Simulation summary

## Fe3Rh (space group Immm)
r2SCAN meta-GGA results
interband ε2 (3 eV): 18
interband ε2 (5 eV): 6.7

## AlGaIn₂S₆ (space group C2/c, No. 15)
r2SCAN meta-GGA results
energy above hull: 56 meV/atom
cohesive energy: 3.75 eV/atom
density: 3.73 g/cm³

## InZn₂PN₄ (space group Pmn2₁, No. 31)
r2SCAN meta-GGA results
rms displacement along one axis at 0 K (Zn): 0.040 Å
rms displacement along one axis at 0 K (In): 0.034 Å
rms displacement along one axis at 0 K (P): 0.037 Å
rms displacement along one axis at 0 K (N): 0.050 Å

## HgCu₂GeSeS₃ (space group Cm, No. 8)
the study of doping limits (r²SCAN, against HSE06's band edges) results
n-type doping limit below the conduction-band bottom: 0.14 eV
p-type doping limit above the valence-band top: 0.17 eV